DFT results

[r²SCAN+rVV10] Cs3BiO3 (space group P213): specific heat at constant volume at 298 K = 0.242 kJ/(kg K)
[r²SCAN+rVV10] Rb2YBiSe4 (space group P2/m): specific heat at constant volume at 298 K = 0.248 kJ/(kg K)
[r2SCAN] Ba2CuO3 (space group Immm): specific heat at constant volume at 298 K = 0.343 kJ/(kg K)
[r2SCAN] AgAuF6 (space group R-3): specific heat at constant volume at 298 K = 0.412 kJ/(kg K)
[r2SCAN] Li3Y3HfS8 (space group R-3m): specific heat at constant volume at 298 K = 0.475 kJ/(kg K)
[r2SCAN] InAlO3 (space group R-3): specific heat at constant volume at 298 K = 0.474 kJ/(kg K)
[r2SCAN] CaNbSbO6 (space group P-31c): specific heat at constant volume at 298 K = 0.479 kJ/(kg K)
[r²SCAN+rVV10] C8H12FeK2N12 (space group R-3): specific heat at constant volume at 298 K = 1.12 kJ/(kg K)
[r²SCAN+rVV10] TlGeI3 (space group Pnma): specific heat at constant volume at 298 K = 0.187 kJ/(kg K)
[r2SCAN] BaFeN2 (space group Cmce): specific heat at constant volume at 298 K = 0.362 kJ/(kg K)
[r2SCAN] TlIO4 (thallium metaperiodate) (space group I41/a): specific heat at constant volume at 298 K = 0.303 kJ/(kg K)